{"formula": "Co2GaSe4", "sg": "Fd-3m, No. 227", "xc": "DFT-r2SCAN", "calculated VBM-to-CBM gap of the insulating spin channel [eV]": 0.93}
{"formula": "Zn2In2Sn", "sg": "P4/mbm, No. 127", "xc": "DFT-r2SCAN", "total DOS at the Fermi energy calculated with SOC [per eV per atom]": 0.42}
{"formula": "Hg2ZnTe3", "sg": "Cc, No. 9", "case": "point defect Fe_{Zn}, in the growth that favours it most", "xc": "r2SCAN+rVV10 with HSE06 band edges", "formation energy for EF in the middle of the band gap [eV]": 0.35}
{"formula": "HfPdAu2", "sg": "Pmmn, No. 59", "xc": "DFT-r2SCAN", "total DOS at the Fermi energy calculated with SOC [per eV per atom]": 0.39}
{"formula": "Rb2CdCrCl6", "sg": "I4/mmm, No. 139", "xc": "r2SCAN+U+rVV10", "NV (300 K) [cm⁻³]": 1.9e+19, "ΔE to next VB (same spin) [eV]": 1.41, "absolute VBM↑–VBM↓ separation [eV]": 2.48}
{"formula": "Pd3Se4", "sg": "R-3m, No. 166", "xc": "r2SCAN+rVV10", "abs. cross section per particle volume (small sphere in water, 400–700 nm) [μm²/μm³]": 19, "abs. cross section per particle volume (small sphere in water, 700–1350 nm) [μm²/μm³]": 3.0}
{"formula": "Li2MoBr6", "sg": "R-3, No. 148", "xc": "DFT-HSE06", "calculated minimum vertical gap between the valence and conduction bands [eV]": 1.26}
{"formula": "Rb3VBr7", "sg": "Cm", "xc": "r2SCAN+U+rVV10", "convex hull distance ΔE_hull [meV/atom]": 88, "density ρ [g/cc]": 3.73}
{"formula": "LuAu3Al7", "sg": "R-3c", "case": "Au 4f7/2 core level", "xc": "DFT-HSE06", "Fermi-level-referenced binding energy (BE) [eV]": 84.72}
{"formula": "zirconium oxysulfide", "sg": "P4/nmm, No. 129", "case": "on the lattice of UOS", "xc": "HSEsol", "calculated lowest direct band-gap energy E_dir [eV]": 1.953}
{"formula": "ordered Ba0.5Ca0.5TiN2", "sg": "P4mm, No. 99", "xc": "DFT-r2SCAN", "αh": 2.35, "binding energy E_pol of a hole polaron [meV]": 120, "polaron effective mass mp* (holes) [mₑ]": 1.8, "mean longitudinal optical phonon energy [meV]": 50}
{"formula": "Na2HgO2", "sg": "I4/mmm, No. 139", "case": "point defect Vac_{O}", "xc": "DFT-HSE06", "remark": "further charges may be stable", "(+/0) level relative to the valence band maximum [eV]": 1.19, "donor ionization energy (+/0) [eV]": 1.77}
{"formula": "WMo3", "sg": "Pm-3n", "xc": "DFT-r2SCAN", "Fermi-level DOS projected onto W 5d orbitals (per eV per W atom)": 0.33, "Fermi-level DOS projected onto Mo 4d orbitals (per eV per Mo atom)": 0.43}
{"formula": "Sc2Zr", "sg": "Cmcm, No. 63", "xc": "DFT-r2SCAN", "Fermi-level DOS projected onto Sc 3d orbitals (per eV per Sc atom)": 0.99, "Fermi-level DOS projected onto Zr 4d orbitals (per eV per Zr atom)": 1.22}
{"formula": "CsAu(N3)4", "sg": "C2/c, No. 15", "xc": "DFT-r2SCAN", "convex hull distance ΔE_hull [meV/atom]": 561, "cohesive energy [eV per atom]": 3.91, "density ρ [g/cc]": 3.43, "formation enthalpy with spin-orbit coupling [eV per atom]": 0.481}
{"formula": "ordered Hf0.5Zr0.5Ta0.5Nb0.5Sn", "sg": "Aem2, No. 39", "xc": "DFT-r2SCAN", "electronic density of states near the Fermi level (within about 0.4 eV) [states/eV per atom]": 0.527, "ΔE relative to the C2 configuration [meV/atom]": 0.132}
{"formula": "InGa3Sb4", "sg": "I-43m", "xc": "r2SCAN+rVV10", "density ρ [g/cc]": 5.63, "ΔE vs. competing phases [meV/atom]": 8, "cohesive energy [eV per atom]": 3.06}
{"formula": "spiroffite-type Co2Te3O8", "case": "at 300 K", "xc": "r2SCAN+U", "lattice thermal conductivity (κl) along [100] [W/m·K]": 2.7, "lattice contribution to the b-axis thermal conductivity [W/m·K]": 2.4, "κ_lat (c axis) [W/m·K]": 2.8}
{"formula": "SrAgGa2Sn", "sg": "Imm2, No. 44", "xc": "DFT-r2SCAN", "plasma energy [eV]": 4.33, "r.m.s. Fermi speed [×10⁵ m/s]": 8.45, "interconnect figure of merit ρλ [×10⁻¹⁶ Ω m²]": 22.8, "smallest principal plasma frequency [eV]": 3.44, "ωp,max [eV]": 4.84, "ρλ along the most favorable axis [×10⁻¹⁶ Ω m²]": 19.3}
{"formula": "ZrNb2O6", "sg": "P42/mnm, No. 136", "xc": "DFT-r2SCAN", "mean atomic volume [Å^3/atom]": 12.2}
{"formula": "Tl2YNpO6", "sg": "Fm-3m, No. 225", "xc": "DFT-r2SCAN", "effective mass of electrons [mₑ]": 18.00}
{"formula": "Sr2Am(PO4)2", "sg": "R-3m, No. 166", "xc": "DFT-HSE06", "calculated band gap [eV]": 2.17}
{"formula": "FeV2S4", "sg": "C2/m, No. 12", "xc": "DFT-r2SCAN", "smallest supercell area lattice-matched to diamond(001) within 2% [Å²]": 139, "ε_misfit (best simple match on diamond(001)) [%]": 15.7}
{"formula": "NaTlNiCl6", "sg": "P-31c", "xc": "r2SCAN+U+rVV10", "Ni-site Vzz [×10²¹ V/m²]": 0.108, "EFG asymmetry parameter η at the Ni site": 0.00, "magnitude of CQ(Ni) [MHz]": 0.424, "highest zero-field quadrupole resonance frequency of the Ni nuclei [MHz]": 0.212, "Cl-site Vzz [×10²¹ V/m²]": -12.6, "EFG asymmetry parameter η at the Cl site": 0.65}